{"compound": "Na6Fe3(PO4)4", "space_group": "I-43d, cubic", "system": "element: Na", "method": "a learned potential, harmonic, at constant volume, without any electrons' part, on a structure that the potential relaxed and DFT didn't", "harmonic heat capacity at 298 K by a learned potential [J/(mol K)]": 510}
{"compound": "Sr5P2O2", "space_group": "Pbam, orthorhombic", "method": "PET-MAD, harmonic, at constant volume, on a structure that the potential relaxed and DFT didn't", "harmonic heat capacity at 298 K by a learned potential [J/(mol K)]": 207.0}
{"compound": "Zn4Se3O13", "space_group": "F-43c", "method": "a learned potential, harmonic, at constant volume, without any electrons' part, on a structure that the potential relaxed and DFT didn't", "harmonic heat capacity at 298 K by a learned potential [J/(mol K)]": 360}
{"compound": "Gd2MgO4", "space_group": "P-3m1, trigonal", "method": "PET-OMat, harmonic, at constant volume, on a structure that the potential relaxed and DFT didn't", "harmonic heat capacity at 298 K by a learned potential [J/(mol K)]": 143.5}
{"compound": "Mg2Ti3", "space_group": "C2/m", "method": "PET-OMat, harmonic, at constant volume, on a structure that the potential relaxed and DFT didn't", "harmonic heat capacity at 298 K by a learned potential [J/(mol K)]": 117.0}
{"compound": "MgGeV2O8", "space_group": "C2/m, monoclinic", "method": "a learned potential, harmonic, at constant volume, without any electrons' part, on a structure that the potential relaxed and DFT didn't", "harmonic heat capacity at 298 K by a learned potential [J/(mol K)]": 210}
{"compound": "IrSiO4", "space_group": "P2_1, monoclinic", "method": "PET-MAD, harmonic, at constant volume, on a structure that the potential relaxed and DFT didn't", "harmonic heat capacity at 298 K by a learned potential [J/(mol K)]": 97.8}
{"compound": "CuHg3AlO5", "space_group": "P21", "method": "PET-OMat, harmonic, at constant volume, on a structure that the potential relaxed and DFT didn't", "harmonic heat capacity at 298 K by a learned potential [J/(mol K)]": 201}
{"compound": "InGaTeS2", "space_group": "Cmc2_1, orthorhombic", "method": "a learned potential, harmonic, at constant volume, without any electrons' part, on a structure that the potential relaxed and DFT didn't", "harmonic heat capacity at 298 K by a learned potential [J/(mol K)]": 115.5}
{"compound": "YPSe3", "space_group": "P2_1/c, monoclinic", "method": "PET-MAD, harmonic, at constant volume, on a structure that the potential relaxed and DFT didn't", "harmonic heat capacity at 298 K by a learned potential [J/(mol K)]": 116.5}
{"compound": "BaSrZrO4", "space_group": "P-42_1m, tetragonal", "method": "PET-MAD, harmonic, at constant volume, on a structure that the potential relaxed and DFT didn't", "harmonic heat capacity at 298 K by a learned potential [J/(mol K)]": 148.4}
{"compound": "Sr5Cd12SnAs12", "space_group": "P-31m, trigonal", "system": "element: Sn", "method": "a learned potential, harmonic, at constant volume, without any electrons' part, on a structure that the potential relaxed and DFT didn't", "harmonic heat capacity at 298 K by a learned potential [J/(mol K)]": 726}
{"compound": "La6VN", "space_group": "P2_1/m, monoclinic", "method": "PET-OMat, harmonic, at constant volume, on a structure that the potential relaxed and DFT didn't", "harmonic heat capacity at 298 K by a learned potential [J/(mol K)]": 186.4}
{"compound": "Ti2CuSn", "space_group": "I4/mmm, tetragonal", "method": "PET-OMat, harmonic, at constant volume, on a structure that the potential relaxed and DFT didn't", "harmonic heat capacity at 298 K by a learned potential [J/(mol K)]": 94.4}
{"compound": "Li6TiSi", "space_group": "P4/nmm, tetragonal", "method": "PET-MAD, harmonic, at constant volume, on a structure that the potential relaxed and DFT didn't", "harmonic heat capacity at 298 K by a learned potential [J/(mol K)]": 175.2}
{"compound": "CuTaMoO6", "space_group": "P1, triclinic", "method": "a learned potential, harmonic, at constant volume, without any electrons' part, on a structure that the potential relaxed and DFT didn't", "harmonic heat capacity at 298 K by a learned potential [J/(mol K)]": 171.0}